{"compound": "LaGaWO6", "space_group": "P312", "method": "DFT-r2SCAN", "volume of the unit cell (9 atoms) [Å³]": 119.2, "volume per atom [Å³]": 13.24}
{"compound": "zinc-blende BeTe", "method": "GFN1-xTB (tight binding)", "conventional cell volume (8 atoms) [Å³]": 171.3, "volume per atom [Å³]": 21.42}
{"compound": "ZrS2", "space_group": "R-3m", "method": "r2SCAN+D3(BJ)", "unit cell volume (hexagonal axes, 9 atoms) [Å³]": 209.0}
{"compound": "InAlSe3", "space_group": "Cc", "method": "DFT-PBEsol", "conventional cell volume [Å³]": 531.0, "number of atoms in the cell": 20, "volume per atom [Å³]": 26.55}
{"compound": "TaNb3P4", "space_group": "C2", "method": "PET-OMAD-S (machine-learned potential)", "volume of the unit cell [Å³]": 248.6, "number of formula units Z": 2}
{"compound": "Zr8TaN9", "space_group": "I4/mmm", "method": "DFT-r2SCAN", "volume of the unit cell (Z = 2) [Å³]": 427.3, "volume per atom [Å³]": 11.87}
{"compound": "TiSiC2", "space_group": "R3m", "method": "PET-MAD-S 1.6 (machine-learned potential)", "unit-cell volume (hexagonal axes, Z = 3) [Å³]": 140.1}
{"compound": "BaZnSb8", "space_group": "P4/nmm", "method": "r2SCAN+rVV10", "conventional cell volume [Å³]": 585.8, "number of atoms in the cell": 20, "volume per atom [Å³]": 29.29}
{"compound": "haydeeite (Cu3Mg(OH)6Cl2)", "method": "DFT-r2SCAN", "volume of the conventional unit cell [Å³]": 194.0, "number of atoms in the cell": 18}
{"compound": "Sn3V4O16", "space_group": "P-1", "method": "DFT-r2SCAN", "unit cell volume [Å³]": 313.3, "number of formula units Z": 1, "volume per atom [Å³]": 13.62}
{"compound": "Mg3Cd2HgSe6", "space_group": "P3m1", "method": "DFT-HSE06", "unit cell volume [Å³]": 332.9, "number of formula units Z": 1, "volume per atom [Å³]": 27.74}
{"compound": "InYSe2", "space_group": "C2/c", "method": "DFT-r2SCAN", "volume of the unit cell [Å³]": 420.4, "number of formula units Z": 4}
{"compound": "OsIn3", "space_group": "P4_2/mnm", "method": "PET-OMat-S (machine-learned potential)", "unit cell volume [Å³]": 372.3, "number of atoms in the cell": 16}
{"compound": "PbLa2TiO6", "space_group": "R-3", "method": "DFT-PBE", "volume of the unit cell (hexagonal axes, 30 atoms) [Å³]": 461.7}
{"compound": "Ti4V", "space_group": "I4/m", "method": "DFT-HSE06", "unit cell volume [Å³]": 165.5, "number of formula units Z": 2}
{"compound": "Mo3NbSe8", "space_group": "P-6m2", "method": "r2SCAN+D3(BJ)", "unit cell volume [Å³]": 249.5, "number of formula units Z": 1}
{"compound": "AgBi2Se3F", "space_group": "P2_1/m", "method": "DFT-r2SCAN", "volume of the conventional unit cell (Z = 2) [Å³]": 345.8}
{"compound": "Co3Cu3Sn2", "space_group": "Pmm2", "method": "MACE-MPA-0 (machine-learned potential)", "unit cell volume (8 atoms) [Å³]": 108.0}
{"compound": "SnTe", "space_group": "Pnma", "method": "DFT-HSE06", "volume of the unit cell (8 atoms) [Å³]": 256.2}
{"compound": "BiTiF6", "space_group": "R-3", "method": "PET-OMat-S (machine-learned potential)", "remark": "doubtful: it relaxed to a cell whose proportions differ from the given one's by over 8%", "unit cell volume (hexagonal axes, Z = 3) [Å³]": 435.8, "volume per atom [Å³]": 18.16}
{"compound": "Ca3LaAl8", "space_group": "P3m1", "method": "DFT-r2SCAN", "volume of the conventional unit cell (Z = 1) [Å³]": 259.0}
{"compound": "AgYSe2", "space_group": "P212121", "method": "DFT-r2SCAN", "volume of the unit cell (16 atoms) [Å³]": 398.9, "volume per atom [Å³]": 24.93}
{"compound": "IrCo3Si4", "space_group": "Pm", "method": "DFT-PBE", "cell volume V (Z = 1) [Å³]": 98.73}
{"compound": "ordered Hg0.5Mg0.5Se", "space_group": "P3m1", "method": "PET-OMat-S (machine-learned potential)", "volume of the conventional unit cell [Å³]": 115.3, "number of atoms in the cell": 4}